Calculated properties

Within BEEF-vdW, In4GaP4Bi (R3m) (remark: doubtful: it includes the strain energy of another functional's geometry) is found to have an E_form of -0.14 eV atom⁻¹.
RbVO2(IO3)2 (P-1) was studied in r2SCAN meta-GGA, where its E_form equals -1.22 eV atom⁻¹.
Within DFT (PBEsol), Sr2NCl (Fd-3m) is found to have an E_form of -1.49 eV atom⁻¹.
Li3NpPu2Te6 (C2/m) was studied in r2SCAN+rVV10, where its E_form equals -1.31 eV atom⁻¹.
In the lab, GeO2 (hexagonal, P3121) shows a formation enthalpy of -132.58 kcal/mol (298 K, fluorine bomb calorimetry). Within r2SCAN meta-GGA, GeO2 (C2) is found to have an E_form of -1.74 eV atom⁻¹.
Nb4InC2Bi (P-6m2) was studied in r2SCAN meta-GGA, where its E_form equals -0.38 eV atom⁻¹.
Within r2SCAN meta-GGA, MgAl8 (I4/mmm) is found to have an E_form of 0.02 eV atom⁻¹.
Within r2SCAN meta-GGA, BaLa2Ir (R-3m) is found to have an E_form of -0.48 eV atom⁻¹.
Pb6TeO12 (R3) was studied in r2SCAN meta-GGA, where its E_form equals -1.08 eV atom⁻¹.
BiZrS2 (R-3m) was studied in r2SCAN meta-GGA, where its E_form equals -1.22 eV atom⁻¹.
In experiments on KCl (Fm-3m), the formation enthalpy is -104.4 kcal/mol (NaCl type, 298 K). rock-salt KCl (Fm-3m) was studied in BEEF-vdW, where its E_form equals -2.15 eV atom⁻¹.
Within DFT (PBEsol), ordered Si2.5Ge1.5C (Cm) is found to have an E_form of 0.16 eV atom⁻¹.